Calculated properties

AsPSnZn (I2_12_12_1), C on the As site (C_As), in the growth that favours it most | r2SCAN with HSE06 band edges | formation energy with Fermi level in mid gap 2.34 eV
GeMg6O8 (Fm-3m), Al on the Mg site (Al_Mg), in the growth that favours it most | r2SCAN with HSE06 band edges (remark: further charges may be stable) | formation energy with Fermi level in mid gap 0.35 eV
Ba3P3Sn (P2_1/c), Ge on the P site (Ge_P), site 4e at 0.34 0.03 0.08, in the growth that favours it most | r2SCAN+rVV10 with HSE06 band edges (remark: further charges may be stable) | formation energy with Fermi level in mid gap 0.91 eV
AcBi3S6 (P2_1/m), interstitial H atom (H_i), in the growth that favours it most | r2SCAN+rVV10 with HSE06 band edges | formation energy with Fermi level in mid gap 0.90 eV
ClErMoO4 (C2/m), Cl-on-O antisite (Cl_O), site 8j at 0.2 0.31 0.15, in the growth that favours it most | r2SCAN with HSE06 band edges (remark: further charges may be stable) | formation energy with Fermi level in mid gap 1.09 eV
CsDyS4 (P4/nbm), As on the S site (As_S), in the growth that favours it most | r2SCAN+rVV10 with HSE06 band edges | formation energy with Fermi level in mid gap 2.22 eV
cubic K3Sb, Se on the Sb site (Se_Sb), in the growth that favours it most | r2SCAN+rVV10 with HSE06 band edges | formation energy with Fermi level in mid gap 0.21 eV
Ba2Bi2O5 (P2_1/c), Bi vacancy (V_Bi), in the growth that favours it most | r2SCAN with HSE06 band edges | formation energy with Fermi level in mid gap 2.04 eV